Simulation summary

FeTaSe3 in P21/m | r2SCAN+rVV10 | volume: 21.9 Å³/atom
YMnO4 in I41/amd | r2SCAN+U | distance to the next valence band of its spin: 0.33 eV
pyrite-type PdAs₂(100)/cubic LaNi₂(111) | r2SCAN+rVV10 | work of separation: 2.87 J/m² | shortest distance across: 2.24 Å | contact potential: 2.34 eV
TeS2 in C2, sheet, 2 layers | HSE06+BSE | binding energy of the lowest direct exciton: 0.774 eV | energy of the lowest bright exciton: 2.124 eV